Q: What does r2SCAN meta-GGA give for VRuIr<sub>2</sub> [P4/mmm, No. 123]?
A: The energy above the convex hull is 2 meV/atom, the cohesion energy is 6.74 eV per atom, the Fermi-level density of states is 0.66 per eV per atom, the Sommerfeld constant without mass enhancement is 6.28 mJ/(mol K²), the density is 16.28 g/cc and the energy of formation including the spin-orbit interaction is -0.435 eV per atom.

Q: What does r2SCAN meta-GGA give for SrMgPt<sub>2</sub>Zn<sub>2</sub> [P-3m1, No. 164]?
A: The energy above the convex hull is 0.0 meV/atom, the cohesion energy is 3.71 eV per atom, the Fermi-level density of states is 0.34 per eV per atom, the Sommerfeld constant without mass enhancement is 4.74 mJ/(mol K²), the density is 8.82 g/cc and the energy of formation including the spin-orbit interaction is -0.705 eV per atom.

Task: estimate the r²SCAN+U result for AcCrOsO<sub>6</sub> [P312, No. 149].
Answer: energy above the convex hull 19 meV/atom, Fermi-level density of states 0.08 per eV per atom, Sommerfeld constant without mass enhancement 1.71 mJ/(mol K²), density 7.58 g/cc and energy of formation including the spin-orbit interaction -2.322 eV per atom

Q: What does r2SCAN meta-GGA give for ZrTiCS [P-3m1, No. 164]?
A: The energy above the convex hull is 35 meV/atom, the cohesion energy is 6.69 eV per atom, the Fermi-level density of states is 0.19 per eV per atom, the Sommerfeld constant without mass enhancement is 1.76 mJ/(mol K²) and the density is 5.43 g/cc.